Calculated properties

| Compound | Symmetry | Method | Remark | Result |
|---|---|---|---|---|
| monoclinic Pb₂LaTaO₆ | C2/m | r²SCAN | - | unit cell volume 311.2 Å³; number of formula units Z 2 |
| perovskite TiFeO₃ | Pnma | SevenNet-l3i5 (machine-learned potential) | not the ground state | unit cell volume 207.3 Å³; number of formula units Z 4 |
| cubic VCoSi | F-43m | r²SCAN | - | unit cell volume 156.0 Å³; number of atoms in the cell 12 |
| tetragonal GeSc₂Te₄ | I-4m2 | GGA-PBEsol | - | unit cell volume 390.8 Å³; number of atoms in the cell 14 |
| tetragonal zinc selenide | I4/m | GGA-PBEsol | - | unit cell volume 426.3 Å³; number of formula units Z 8 |
| monoclinic Ti₄₇VGe₄₇B | Pm | r²SCAN | - | unit cell volume 1517 Å³; number of atoms in the cell 96; volume per atom 15.80 Å³ |
| galena (PbS) | Fm-3m | r²SCAN | - | unit cell volume 213.2 Å³; number of atoms in the cell 8 |
| tetragonal Ca₃VPd₁₂ | P4/mmm | r²SCAN | - | unit cell volume (16 atoms) 262.9 Å³ |
| trigonal MgZnBi | P-3m1 | r²SCAN+rVV10 | - | unit cell volume (Z = 2) 164.2 Å³; volume per atom 27.37 Å³ |
| monoclinic Cr₇ThTiSn₈As₇O₄₈ | C2 | r²SCAN+U | - | unit cell volume 1539 Å³; number of formula units Z 2 |
| rhombohedral ScAlIn₂O₆ | R3 | GGA-PBE | - | unit cell volume (hexagonal axes) 348.4 Å³; number of formula units Z 3 |
| orthorhombic Ti₂GeSi₃ | C222 | GGA-PBE | - | unit cell volume 351.9 Å³; number of formula units Z 4 |
| orthorhombic ordered Cd₀.₂Hg₀.₈S₀.₈Se₀.₂ | Imm2 | r²SCAN | - | unit cell volume 534.0 Å³; number of atoms in the cell 20; volume per atom 26.70 Å³ |
| cubic ZrGe₇F₃₂ | I-43m | optB86b-vdW | - | unit cell volume 1256 Å³; number of atoms in the cell 80; volume per atom 15.70 Å³ |
| Zr3GaC | Cmcm | GGA-PBEsol | - | unit cell volume 346.6 Å³; number of formula units Z 4 |
| CdHg4Se5 | I-4 | r²SCAN | - | unit cell volume 590.6 Å³; number of atoms in the cell 20 |